DFT results

Crystal, Space group, Method, Unit cell volume (10 atoms) [Å³]
Ta3Ga2, P4/mbm, DFT (r2SCAN), 164.2